First-principles data

wadeite-type potassium tetrasilicate by DFT-PBE → volume of the unit cell 374.7 Å³, number of formula units Z 2
PtPdCo2Si4 in Pm by MACE-MPA-0 (machine-learned potential) → unit cell volume 106.9 Å³, number of formula units Z 1, volume per atom 13.36 Å³
NaLiAg2Cl4 in Pmm2 by DFT-PBEsol → cell volume 158.9 Å³, number of atoms in the cell 8, volume per atom 19.86 Å³
Sn₂Ir₂LaCa in P4mm by DFT-PBEsol → unit cell volume (Z = 1) 140.0 Å³
Sb₄SeTe₅ in C2/m by rev-vdW-DF2 → unit cell volume 635.3 Å³, number of formula units Z 2, volume per atom 31.77 Å³
PtCo₃Mg₄Sb₄ in P4̄3m by PET-OMat-S (machine-learned potential) → unit cell volume (12 atoms) 231.9 Å³
CdCaSrAsP in Cmc2₁ by DFT-PBEsol → unit cell volume (Z = 4) 497.0 Å³
Ge₃As₆S in C2/m by r2SCAN+rVV10 → cell volume (40 atoms) 976.4 Å³
AuKCl₂ in I4/mcm by DFT-r2SCAN → unit cell volume 450.1 Å³, number of formula units Z 4
Zn₂Ca₃As₂H₄ in R3̄m by DFT-r2SCAN → volume of the conventional unit cell (hexagonal axes) 561.0 Å³, number of formula units Z 3
NbTiSr₂O₆ in P4/mmm by PET-OMat-S (machine-learned potential) → unit cell volume (10 atoms) 130.2 Å³
PaCr₂ZnO₈ in F222 by r2SCAN+U → unit cell volume (Z = 4) 598.1 Å³, volume per atom 12.46 Å³